Computed values

formula & space group & case & theory & remark & result \\
\hline
ZrCoIrSn & F-43m & - & DFT-r2SCAN & - & electrons per atom (filled shells, Zr 4d) 3.2; band centre from the Fermi level (filled shells, Zr 4d) -3.20 eV; electrons per atom (filled shells, Co 3d) 7.8; band centre from the Fermi level (filled shells, Co 3d) -2.55 eV; electrons per atom (filled shells, Ir 5d) 8.1; band centre from the Fermi level (filled shells, Ir 5d) -3.44 eV \\
amorphous MgAl2O4 & - & Os on Mg's site & DFT-HSE06 & this method missed its lab check; a learned potential made the glass & standard deviation over sites of the vertical level above valence band (charge +3 to +2) 0.32 eV; standard deviation over sites of the vertical level above valence band (charge +2 to +1) 0.36 eV; standard deviation over sites of the vertical level above valence band (charge +1 to +2) 0.54 eV; standard deviation over sites of the vertical level above valence band (charge +1 to 0) 0.46 eV; standard deviation over sites of the vertical level above valence band (charge 0 to +1) 0.43 eV; standard deviation over sites of the vertical level above valence band (charge -1 to 0) 0.36 eV \\
La$_5$P$_4$F & I4 & - & r²SCAN+rVV10 & - & elastic constant (C11) 139 GPa; elastic constant (C12) 32.4 GPa; elastic constant (C13) 18.9 GPa; elastic constant (C33) 162 GPa; elastic constant (C44) 28.2 GPa; elastic constant (C66) 40.7 GPa \\
Li2CeP2 & P-3m1 & (0001) surface, ending in Li over P, from the bulk band edges & DFT-r2SCAN & - & surface electron affinity 2.88 eV \\
EuTe & Pm$\bar{3}$m & - & r²SCAN+rVV10 & - & sunlight absorbed by an opaque piece 74 %; daylight through a 10 nm film 55 %; mean interband ε2 from 800 to 2500 nm 5.1 \\
BaTiF$_6$ & Fm$\bar{3}$m & - & DFT-r2SCAN & - & bulk modulus 44 GPa \\
Ba$_5$(AsO$_4$)$_2$(SO$_4$)S & Pm & - & DFT-r2SCAN & - & electron mass (at 13° from c) 0.50 m_e; electron mass (at 13° from the normal to the bc plane) 0.51 m_e; electron mass (along b) 0.56 m_e \\
TlCdAlF$_6$ & Imma & - & DFT-r2SCAN & - & volume 14.8 Å³/atom \\
MgInGaTe$_4$ & I$\bar{4}$ & - & HSE06 with spin–orbit coupling & - & undoped conductivity over relaxation time (a, 900 K) 7.6e-05 ×10¹⁸ per Ω m s; undoped conductivity over relaxation time (c, 900 K) 5.5e-05 ×10¹⁸ per Ω m s \\
(001)-oriented BaCdO$_2$ surface & Pnma & 17.9 Å slab & DFT-r2SCAN & - & surface electron affinity 3.72 eV \\
ZnLaSn & I4/mmm & - & HISS & - & calculated band gap 0.00 eV \\
Sc$_3$AlO$_6$ & Cmc2$_1$ & - & DFT-r2SCAN & - & elastic constant (C11) 354 GPa; elastic constant (C12) 79.3 GPa; elastic constant (C13) 101 GPa; elastic constant (C22) 292 GPa; elastic constant (C23) 98.2 GPa; elastic constant (C33) 398 GPa \\
galena (PbS) & Fm-3m & - & r²SCAN with spin–orbit coupling & - & valence spin splitting 0.00 meV; valence spin splitting coefficient α 0.00 eV Å; conduction spin splitting 0.00 meV; conduction spin splitting coefficient α 0.00 eV Å \\
(100)-oriented AgCd$_2$GaSe$_4$ surface & I$\bar{4}$2m & 9.0 Å slab & DFT-r2SCAN & - & surface electron affinity 4.66 eV \\
Sc$_2$ZrCu$_3$Al$_3$ & Amm2 & - & DFT-r2SCAN & - & states at the Fermi level per eV per atom of its element (Sc 3d) 0.79; states at the Fermi level per eV per atom of its element (Zr 4d) 1.05; states at the Fermi level per eV per atom of its element (Cu 3d) 0.093; states at the Fermi level per eV per atom of its element (Al 3p) 0.30 \\
Ga$_2$AlNAs$_2$ & I$\bar{4}$m2 & - & DFT-PBEsol & - & lowest optical phonon at the zone centre (negative if imaginary) 70.94 cm⁻¹ \\
BaPt$_2$B & Ima2 & - & DFT-r2SCAN & - & quadrupole coupling size (B) 1.23 MHz; highest NQR line (B) 0.617 MHz \\
AgCdAlTe3 & Cm & at 300 K & r²SCAN+rVV10 & - & lattice thermal conductivity (a) 1.5 W/(m K); lattice thermal conductivity (b) 2.2 W/(m K); lattice thermal conductivity (c) 1.5 W/(m K) \\
Pd2Pt6Zn & P42/mnm & - & DFT-r2SCAN & - & volume 14.9 Å³/atom \\
C21H21ClSn & R3 & - & r²SCAN+rVV10 shifted to the HSE06 gap & - & refractive index at 589 nm (across c) 1.85; refractive index at 589 nm (along c) 1.84 \\
MgAg$_2$Sb & P4/mmm & - & DFT-r2SCAN & - & resistivity times mean free path along worst axis 17.3 ×10⁻¹⁶ Ω m² \\
Hf$_3$TiO$_8$ & P$\bar{1}$ & - & DFT-r2SCAN & - & band gap's slope at 300 K (by vibrations at a fixed lattice) -0.55 meV/K; band gap's zero point shift (by vibrations at a fixed lattice) -703 meV; band gap's shift at 300 K (by vibrations at a fixed lattice) -792 meV \\
C2H4N4S & P21/c & - & r²SCAN+rVV10 & - & electrons per atom (filled shells, S 3p) 3.7; band centre from the valence band top (filled shells, S 3p) -3.87 eV \\
Na$_2$CaMgF$_6$ & P2$_1$/c & - & r²SCAN shifted to the HSE06 gap & - & refractive index at long wavelengths 1.38; electronic permittivity 1.90; refractive index at 589 nm 1.38; birefringence at long wavelengths 0.003; birefringence at 589 nm 0.003; Abbe number 110 \\